Simulation summary

At the PBEsol level, LiMgN3O6 (R3m) shows a shear modulus (Hill average) of 13.31 GPa, a Young's modulus (Hill average) of 35.70 GPa, a Poisson's ratio (Hill average) of 0.341, a longitudinal speed of sound in a polycrystal of 4.934 km/s and a transverse speed of sound in a polycrystal of 2.421 km/s.
According to r2SCAN, CaRh2Al3 (Cmcm) has a states at the Fermi level per eV per atom of its element (Ca 3d) of 0.41, a states at the Fermi level per eV per atom of its element (Rh 4d) of 0.33 and a states at the Fermi level per eV per atom of its element (Al 3p) of 0.32.
At the r2SCAN level, Sc3Au2In2 (Cmmm) shows a largest spin moment within a sphere of 0.36 μB.
According to r2SCAN, NiCo3Se4 (P-43m) has a nearest neighbours (Co–Se) of 2.36 Å and a nearest neighbours (Ni–Se) of 2.39 Å.
At the r2SCAN level, Rb (Im-3m) shows a phonon energy below which half of the resistivity at 77 K lies of 4.4 meV.
According to PBEsol+SOC, La2Pd4CuGa3 (P-4m2) has a density of states within about 0.2 eV of the Fermi level of 0.694 states/eV per atom.
According to HSE06+SOC, holes in MoP4 (C2/c) has a highest power factor over relaxation time (300 K) of 4.8 ×10¹⁰ W/(m K² s), a highest power factor over relaxation time (600 K) of 11 ×10¹⁰ W/(m K² s) and a highest power factor over relaxation time (900 K) of 21 ×10¹⁰ W/(m K² s).
At the PBEsol level, Sr2MgAl (R3m) shows a bulk modulus of 16 GPa.
According to r2SCAN+rVV10, PtPb3Bi (P42/mnm) has an absorption of a small sphere in water (400 to 700 nm) of 12 μm²/μm³ and an absorption of a small sphere in water (700 to 1350 nm) of 3.2 μm²/μm³.
According to HSE06+SOC, holes in Ba4Zn3F14 (P-62m) (remark: The holes are so heavy that they may hop rather than move in bands, which the calculation assumes) has a Seebeck coefficient at 300 K (doping 1e+18 per cm³) of 887 μV/K, a Seebeck coefficient at 300 K (doping 1e+19 per cm³) of 689 μV/K, a Seebeck coefficient at 300 K (doping 1e+20 per cm³) of 492 μV/K and a Seebeck coefficient at 300 K (doping 1e+21 per cm³) of 300 μV/K.
According to HSE06+SOC, holes in TeSe2 (P21) has a highest power factor over relaxation time (with a coefficient of at least 100 microvolt per K, 300 K) of 11 ×10¹⁰ W/(m K² s).
At the r2SCAN+rVV10 level, PbBiBS4 (P21) shows a field gradient Vzz (Pb) of -14.9 ×10²¹ V/m², a field gradient's asymmetry (Pb) of 0.48, a field gradient Vzz (Bi) of -29.3 ×10²¹ V/m², a field gradient's asymmetry (Bi) of 0.70, a quadrupole coupling size (Bi) of 299 MHz and a highest NQR line (Bi) of 47.7 MHz.
According to r2SCAN, Li2CuAl2 (R-3m) has a plasma frequency of 6.45 eV, a rms Fermi velocity of 11.6 ×10⁵ m/s, a resistivity times mean free path of 13.9 ×10⁻¹⁶ Ω m², a lowest plasma frequency of 5.83 eV, a highest plasma frequency of 6.74 eV and a resistivity times mean free path along best axis of 12.7 ×10⁻¹⁶ Ω m².
At the r2SCAN+rVV10 with HSE06 band edges level, Mg_Y in Y2ZnSe4 (Fd-3m) (Δμ at the growth limit of lowest defect ΔHf) (remark: further charges may be stable) shows a formation energy with Fermi level at valence band top (charge 0) of 1.23 eV and a formation energy with Fermi level at valence band top (charge -1) of 1.37 eV.
According to r2SCAN, YScZr2Sb2 (I4mm) has a mean interband ε2 from 800 to 2500 nm of 27.
According to PET-OMat-S (machine-learned potential), In4AlP2As3 (R3m) has a bulk modulus of 54 GPa.